Task: estimate the r²SCAN+rVV10 result for Ba2BiI [R-3m].
Answer: cell volume V (hexagonal axes) 553.0 Å³, number of atoms in the cell 12 and volume per atom 46.08 Å³

Task: estimate the LDA result for Sn4S3Se5 [P3m1].
Answer: cell volume V 273.1 Å³, number of formula units Z 1 and volume per atom 22.76 Å³

Task: estimate the PET-OMat-S (machine-learned potential) result for Rb4NaInLi2Te4 [I-42m].
Answer: cell volume V (Z = 2) 899.0 Å³

Q: What does vdW-DF-cx give for full-Heusler Co2MnSi?
A: The cell volume V is 173.3 Å³ and the number of formula units Z is 4.

Task: estimate the GFN1-xTB (tight binding) result for NbReMo2Se8 [Imm2] (remark: doubtful: it relaxed to a cell whose proportions differ from the given one's by over 8%).
Answer: cell volume V 446.3 Å³ and number of atoms in the cell 24

Task: estimate the r²SCAN result for VIn3O6 [R3].
Answer: cell volume V (hexagonal axes, Z = 3) 363.7 Å³

Q: What does LDA give for Ga3NPSb [P3m1]?
A: The cell volume V is 115.1 Å³, the number of formula units Z is 1 and the volume per atom is 19.19 Å³.

Task: estimate the r²SCAN result for Zr4N3 [I4/mmm].
Answer: cell volume V 193.9 Å³, number of formula units Z 2 and volume per atom 13.85 Å³

Task: estimate the B3LYP result for Nb3Se5Cl7 [P21/m] (remark: it relaxed far from the starting structure).
Answer: cell volume V (30 atoms) 1790 Å³ and volume per atom 59.68 Å³

Task: estimate the r²SCAN+rVV10 result for BeGeAs2 [I-42d].
Answer: cell volume V 313.4 Å³ and number of atoms in the cell 16

Task: estimate the GGA-PBEsol result for D1a Ni4W.
Answer: cell volume V 112.7 Å³ and number of formula units Z 2

Task: estimate the EAM (force field) result for CoPtNi [P3m1].
Answer: cell volume V (3 atoms) 36.64 Å³